According to rVV10, SnGeO2 (P4/nmm) (+2% uniaxial strain along [100]) has a lowest optical phonon at the zone centre (negative if imaginary) of -99.67 cm⁻¹.

At the r2SCAN level, Ag2CdSe4 (I4_1/a) (at 2 GPa) (remark: doubtful: the cell's symmetry or starting geometry may have kept it from a lower structure) shows a lowest optical phonon at the zone centre (negative if imaginary) of 36.76 cm⁻¹.

At the r2SCAN level, RbYIn2Br6 (R3) shows a lowest optical phonon at the zone centre (negative if imaginary) of 33.35 cm⁻¹, a mean electronic relative permittivity of 3.449 and a long-wavelength refractive index (mean over directions) of 1.857.

At the r2SCAN level, CsInO2 (R3m) shows a lowest optical phonon at the zone centre (negative if imaginary) of 58.07 cm⁻¹ and a lattice thermal conductivity across the c axis at 300 K of 8.100 W/(m K).